manganese disulfide (Pa-3) by SevenNet-l3i5 (machine-learned potential) -> conventional cell volume (12 atoms) 167.6 Å³, volume per atom 13.97 Å³
barium iron niobate (Fm-3m) by r²SCAN+U -> unit cell volume (40 atoms) 535.2 Å³
L12 Ni$_3$Fe (Pm-3m) by DFT-r2SCAN -> volume of the conventional unit cell (Z = 1) 43.39 Å³
scheelite-type calcium molybdate (I4$_1$/a) by PET-OMat-S (machine-learned potential) -> cell volume V (Z = 4) 322.5 Å³
β-antimony tetroxide by DFT-PBEsol -> cell volume V 306.2 Å³, number of atoms in the cell 24
Ga3BAs4 (R3m) by DFT-r2SCAN -> cell volume V (hexagonal axes) 491.8 Å³, number of atoms in the cell 24, volume per atom 20.49 Å³
Nb$_3$Au (P4/mmm) by DFT (LDA) -> conventional cell volume 67.98 Å³, number of atoms in the cell 4
gallium phosphide by DFT-PBEsol -> cell volume 165.0 Å³, number of atoms in the cell 8
ordered Ge$_{1.5}$Si$_{0.5}$C (P3m1) by DFT-r2SCAN -> volume of the unit cell (6 atoms) 100.1 Å³, volume per atom 16.68 Å³
KRhS$_2$ (R3m) by DFT-HSE06 -> cell volume (hexagonal axes, Z = 3) 239.5 Å³
Ag$_2$HgSiS$_2$Se$_2$ (Fmm2) by WC -> cell volume 760.6 Å³, number of atoms in the cell 32, volume per atom 23.77 Å³
CaFe2O4 (Cmmm) by r²SCAN+U -> unit cell volume 166.0 Å³, number of atoms in the cell 14
CoPdCu (P3m1) by DFT-PBE -> conventional cell volume 38.89 Å³, number of formula units Z 1
TiZrCGe (P-6m2) by r²SCAN+SOC -> unit cell volume (8 atoms) 119.4 Å³, volume per atom 14.93 Å³
lithium tetrachlorogallate (P2$_1$/c) by DFT-r2SCAN -> volume of the conventional unit cell 593.8 Å³, number of formula units Z 4
FrMnF6 (Pbca) by r²SCAN+U -> cell volume V (32 atoms) 569.6 Å³, volume per atom 17.80 Å³
wurtzite cadmium sulfide (P6$_3$mc) by WC -> unit cell volume (4 atoms) 98.04 Å³
LiMgSc2Pt2 (P-1) by DFT-HSE06 -> volume of the conventional unit cell (6 atoms) 106.9 Å³, volume per atom 17.82 Å³
Pb4SeS3 (Pm-3m) by DFT (LDA) -> unit cell volume 200.9 Å³, number of formula units Z 1
Fe3RuZn12 (Amm2) by DFT-r2SCAN (remark: not the ground state; doubtful) -> unit cell volume 421.6 Å³, number of atoms in the cell 32
MnZnGa (P4/nmm) by DFT-PBEsol -> volume of the conventional unit cell 85.33 Å³, number of atoms in the cell 6
LaCoSi (P4/nmm) by TM -> conventional cell volume (Z = 2) 115.8 Å³
CuAg$_2$ (Fmmm) by DFT-HSE06 (remark: doubtful: the cells may differ in a second way, such as a distortion that only some of them made, so their differences needn't come from the stated change) -> volume of the unit cell (12 atoms) 190.3 Å³, volume per atom 15.86 Å³
Sc2Zn3Ga2 (C2/m) by DFT-r2SCAN -> unit cell volume (14 atoms) 237.6 Å³
Si2GeSn (P3m1) by DFT-PBEsol -> conventional cell volume 95.54 Å³, number of atoms in the cell 4, volume per atom 23.89 Å³
Pd$_5$Cu (P-62m) by DFT-PBEsol -> conventional cell volume 84.92 Å³, number of formula units Z 1, volume per atom 14.15 Å³
LiSi$_2$As$_3$ (Imm2) by rMS-RPBEl -> volume of the conventional unit cell 264.6 Å³, number of atoms in the cell 12
CaYPd$_4$Si$_2$P$_2$ (P4mm) by DFT-PBEsol -> unit-cell volume (Z = 1) 164.0 Å³
Rb$_2$CdGeTe$_4$ (I-42m) by DFT-r2SCAN -> cell volume V (16 atoms) 580.0 Å³, volume per atom 36.25 Å³
AgZnGaSe$_3$ (I-42d) by r²SCAN+rVV10 -> unit-cell volume 1140 Å³, number of formula units Z 8
Sn$_3$SiO$_8$ (P2) by MACE-MPA-0 (machine-learned potential) -> unit cell volume 133.4 Å³, number of formula units Z 1, volume per atom 11.11 Å³
GaAsO4 (P21/c) by r²SCAN+rVV10 -> volume of the unit cell (12 atoms) 113.0 Å³, volume per atom 9.420 Å³